Calculated properties

compound; space group; method; result
Y3GaN; Pm-3m; DFT-r2SCAN; "energy above the hull (EAH) 0.0 meV per atom; cohesive energy per atom 5.12 eV per atom; total density of states (TDOS) at EF 0.37 per eV per atom; band value of the electronic specific heat coefficient 4.35 mJ/(mol K²); calculated density 5.48 g/cm^3"
Sc12Fe6Zn; Im-3; DFT-r2SCAN; "energy above the hull (EAH) 128 meV per atom; cohesive energy per atom 4.09 eV per atom; total density of states (TDOS) at EF 0.91 per eV per atom; band value of the electronic specific heat coefficient 40.9 mJ/(mol K²); calculated density 4.22 g/cm^3"
SrIrPdSn2; P4/nmm; DFT-r2SCAN; "energy above the hull (EAH) 12 meV per atom; cohesive energy per atom 4.55 eV per atom; total density of states (TDOS) at EF 0.34 per eV per atom; band value of the electronic specific heat coefficient 4.05 mJ/(mol K²); calculated density 9.18 g/cm^3; formation energy with SOC -0.625 eV per atom"
Sc4Mg3Rh; P4/mmm; DFT-r2SCAN; "energy above the hull (EAH) 16 meV per atom; cohesive energy per atom 3.62 eV per atom; total density of states (TDOS) at EF 0.79 per eV per atom; band value of the electronic specific heat coefficient 14.80 mJ/(mol K²); calculated density 3.42 g/cm^3"
Ca6Ag2In; Immm; DFT-r2SCAN; "energy above the hull (EAH) 23 meV per atom; cohesive energy per atom 2.59 eV per atom; total density of states (TDOS) at EF 0.65 per eV per atom; band value of the electronic specific heat coefficient 13.77 mJ/(mol K²); calculated density 3.35 g/cm^3"
CaAg7Al5; Imm2; DFT-r2SCAN; "energy above the hull (EAH) 1 meV per atom; cohesive energy per atom 3.26 eV per atom; total density of states (TDOS) at EF 0.29 per eV per atom; band value of the electronic specific heat coefficient 9.0 mJ/(mol K²); calculated density 6.74 g/cm^3"
Gd3CoNi; C2/m; DFT-r2SCAN; "energy above the hull (EAH) 19 meV per atom; cohesive energy per atom 4.43 eV per atom; total density of states (TDOS) at EF 0.79 per eV per atom; band value of the electronic specific heat coefficient 9.35 mJ/(mol K²); calculated density 8.41 g/cm^3"
V6P2N; C2/m; DFT-r2SCAN; "energy above the hull (EAH) 33 meV per atom; cohesive energy per atom 5.31 eV per atom; total density of states (TDOS) at EF 0.57 per eV per atom; band value of the electronic specific heat coefficient 12.06 mJ/(mol K²); calculated density 5.97 g/cm^3"
TiMnPt2; P4/mmm; DFT-r2SCAN; "energy above the hull (EAH) 18 meV per atom; cohesive energy per atom 5.68 eV per atom; total density of states (TDOS) at EF 0.74 per eV per atom; band value of the electronic specific heat coefficient 7.00 mJ/(mol K²); calculated density 13.82 g/cm^3; formation energy with SOC -0.851 eV per atom"
GaSnBiTe; R3m; r²SCAN+rVV10; "energy above the hull (EAH) 78 meV per atom; cohesive energy per atom 3.02 eV per atom; total density of states (TDOS) at EF 0.04 per eV per atom; band value of the electronic specific heat coefficient 0.40 mJ/(mol K²); calculated density 6.42 g/cm^3; formation energy with SOC -0.117 eV per atom"
SrTiPt2Zn; I-4m2; DFT-r2SCAN; "energy above the hull (EAH) 69 meV per atom; cohesive energy per atom 4.66 eV per atom; total density of states (TDOS) at EF 0.88 per eV per atom; band value of the electronic specific heat coefficient 10.40 mJ/(mol K²); calculated density 9.76 g/cm^3; formation energy with SOC -0.787 eV per atom"
Au2Zn2Sb; I4/mmm; DFT-r2SCAN; "energy above the hull (EAH) 104 meV per atom; cohesive energy per atom 2.55 eV per atom; total density of states (TDOS) at EF 0.35 per eV per atom; band value of the electronic specific heat coefficient 4.15 mJ/(mol K²); calculated density 11.42 g/cm^3; formation energy with SOC -0.092 eV per atom"
Ni6In2AlSn3; Pmm2; DFT-r2SCAN; "energy above the hull (EAH) 58 meV per atom; cohesive energy per atom 4.09 eV per atom; total density of states (TDOS) at EF 0.50 per eV per atom; band value of the electronic specific heat coefficient 14.2 mJ/(mol K²); calculated density 8.13 g/cm^3; formation energy with SOC -0.252 eV per atom"
Ta2Cu; I4/mcm; DFT-r2SCAN; "energy above the hull (EAH) 35 meV per atom; cohesive energy per atom 6.57 eV per atom; total density of states (TDOS) at EF 0.62 per eV per atom; band value of the electronic specific heat coefficient 4.38 mJ/(mol K²); calculated density 14.86 g/cm^3; formation energy with SOC 0.022 eV per atom"
Ba5Mg4Ag; P4/mmm; DFT-r2SCAN; "energy above the hull (EAH) 32 meV per atom; cohesive energy per atom 2.07 eV per atom; total density of states (TDOS) at EF 0.90 per eV per atom; band value of the electronic specific heat coefficient 21.1 mJ/(mol K²); calculated density 3.68 g/cm^3"
Hf2MnPt9; P4/mmm; DFT-r2SCAN; "energy above the hull (EAH) 0.0 meV per atom; cohesive energy per atom 6.54 eV per atom; total density of states (TDOS) at EF 0.53 per eV per atom; band value of the electronic specific heat coefficient 15.0 mJ/(mol K²); calculated density 19.07 g/cm^3; formation energy with SOC -0.921 eV per atom"
Ca3Y3Sn4; Amm2; DFT-r2SCAN; "energy above the hull (EAH) 92 meV per atom; cohesive energy per atom 3.91 eV per atom; total density of states (TDOS) at EF 0.51 per eV per atom; band value of the electronic specific heat coefficient 12.1 mJ/(mol K²); calculated density 4.84 g/cm^3; formation energy with SOC -0.744 eV per atom"
LaMgInBi3; P2_1/m; r²SCAN+rVV10; "energy above the hull (EAH) 61 meV per atom; cohesive energy per atom 3.21 eV per atom; total density of states (TDOS) at EF 0.26 per eV per atom; band value of the electronic specific heat coefficient 3.60 mJ/(mol K²); calculated density 8.08 g/cm^3; formation energy with SOC -0.465 eV per atom"
Ti5CrRu6; Immm; DFT-r2SCAN; "energy above the hull (EAH) 26 meV per atom; cohesive energy per atom 6.06 eV per atom; total density of states (TDOS) at EF 0.35 per eV per atom; band value of the electronic specific heat coefficient 9.8 mJ/(mol K²); calculated density 8.72 g/cm^3"
Li2HgZnF8; C2/m; DFT-r2SCAN; "energy above the hull (EAH) 35 meV per atom; cohesive energy per atom 3.12 eV per atom; total density of states (TDOS) at EF 0.25 per eV per atom; band value of the electronic specific heat coefficient 7.1 mJ/(mol K²); calculated density 5.12 g/cm^3; formation energy with SOC -2.121 eV per atom"
CaLa2Cu9; R-3m; DFT-r2SCAN; "energy above the hull (EAH) 53 meV per atom; cohesive energy per atom 3.85 eV per atom; total density of states (TDOS) at EF 0.40 per eV per atom; band value of the electronic specific heat coefficient 11.4 mJ/(mol K²); calculated density 7.49 g/cm^3"
Zr2TiNi2Pd2As4; Pm; DFT-r2SCAN; "energy above the hull (EAH) 35 meV per atom; cohesive energy per atom 4.93 eV per atom; total density of states (TDOS) at EF 0.17 per eV per atom; band value of the electronic specific heat coefficient 4.3 mJ/(mol K²); calculated density 7.72 g/cm^3"
RbTl2CuBr5; I4cm; r²SCAN+U+rVV10; "energy above the hull (EAH) 22 meV per atom; total density of states (TDOS) at EF 0.35 per eV per atom; band value of the electronic specific heat coefficient 7.47 mJ/(mol K²); calculated density 5.78 g/cm^3; formation energy with SOC -0.973 eV per atom"
Ag6AuTe4; Cm; r²SCAN+rVV10; "energy above the hull (EAH) 59 meV per atom; cohesive energy per atom 3.01 eV per atom; total density of states (TDOS) at EF 0.53 per eV per atom; band value of the electronic specific heat coefficient 13.8 mJ/(mol K²); calculated density 8.69 g/cm^3; formation energy with SOC -0.018 eV per atom"